Calculated properties

Compound  Symmetry  Case  Method  Remark  Result
Cd4Te3S  Pmm2  electrons as charge carriers  r2SCAN+SOC  -  thermoelectric power (TEP) at room temperature with doping of 1e+18 per cubic centimetre -208 uV/K; thermoelectric power (TEP) at room temperature with doping of 1e+19 per cubic centimetre -71 uV/K; thermoelectric power (TEP) at room temperature with doping of 1e+20 per cubic centimetre -22 uV/K
Rh8Sr3B6  Fmmm  hole transport  r2SCAN+SOC  The undoped crystal's own electrons and holes change the coefficient by 10 μV/K or more up to 10²¹ per cm³ at 300 K, up to 10²¹ at 600 K and up to 10²¹ at 900 K, and the second set's often at heavier doping and lower temperature too. Those values, of which some even have their sign reversed, hang on the overlap, and on giving electrons and holes the same relaxation time. r2SCAN can close a real gap. HSE06 gives these bands no gap  thermoelectric power (TEP) at room temperature with doping of 1e+18 per cubic centimetre 2 uV/K; thermoelectric power (TEP) at room temperature with doping of 1e+19 per cubic centimetre 2 uV/K; thermoelectric power (TEP) at room temperature with doping of 1e+20 per cubic centimetre 2 uV/K; thermoelectric power (TEP) at room temperature with doping of 1e+21 per cubic centimetre -3 uV/K
LiNO3·3H2O  Cmcm  electrons as charge carriers  HSE06+SOC  -  thermoelectric power (TEP) at room temperature with doping of 1e+18 per cubic centimetre -633 uV/K; thermoelectric power (TEP) at room temperature with doping of 1e+19 per cubic centimetre -435 uV/K; thermoelectric power (TEP) at room temperature with doping of 1e+20 per cubic centimetre -242 uV/K; thermoelectric power (TEP) at room temperature with doping of 1e+21 per cubic centimetre -83 uV/K
VCsO3  Pbcm  hole transport  r2SCAN+SOC  The holes are so heavy that they may hop rather than move in bands, which the calculation assumes  thermoelectric power (TEP) at room temperature with doping of 1e+18 per cubic centimetre 808 uV/K; thermoelectric power (TEP) at room temperature with doping of 1e+19 per cubic centimetre 610 uV/K; thermoelectric power (TEP) at room temperature with doping of 1e+20 per cubic centimetre 412 uV/K; thermoelectric power (TEP) at room temperature with doping of 1e+21 per cubic centimetre 215 uV/K
LiInI4O12  P-1  hole transport  r2SCAN+SOC  The holes are so heavy that they may hop rather than move in bands, which the calculation assumes  thermoelectric power (TEP) at room temperature with doping of 1e+18 per cubic centimetre 684 uV/K; thermoelectric power (TEP) at room temperature with doping of 1e+19 per cubic centimetre 486 uV/K; thermoelectric power (TEP) at room temperature with doping of 1e+20 per cubic centimetre 290 uV/K; thermoelectric power (TEP) at room temperature with doping of 1e+21 per cubic centimetre 107 uV/K
Sn2B2O5  P1  holes  HSE06+SOC  -  thermoelectric power (TEP) at room temperature with doping of 1e+18 per cubic centimetre 719 uV/K; thermoelectric power (TEP) at room temperature with doping of 1e+19 per cubic centimetre 521 uV/K; thermoelectric power (TEP) at room temperature with doping of 1e+20 per cubic centimetre 323 uV/K; thermoelectric power (TEP) at room temperature with doping of 1e+21 per cubic centimetre 122 uV/K
InCa2SbO6  P2_1/c  hole transport  r2SCAN+SOC  The holes are so heavy that they may hop rather than move in bands, which the calculation assumes  thermoelectric power (TEP) at room temperature with doping of 1e+18 per cubic centimetre 734 uV/K; thermoelectric power (TEP) at room temperature with doping of 1e+19 per cubic centimetre 536 uV/K; thermoelectric power (TEP) at room temperature with doping of 1e+20 per cubic centimetre 339 uV/K; thermoelectric power (TEP) at room temperature with doping of 1e+21 per cubic centimetre 155 uV/K
beta-Sn2P2O7  P-1  electrons as charge carriers  r2SCAN+SOC  -  thermoelectric power (TEP) at room temperature with doping of 1e+18 per cubic centimetre -480 uV/K; thermoelectric power (TEP) at room temperature with doping of 1e+19 per cubic centimetre -285 uV/K; thermoelectric power (TEP) at room temperature with doping of 1e+20 per cubic centimetre -118 uV/K; thermoelectric power (TEP) at room temperature with doping of 1e+21 per cubic centimetre 8 uV/K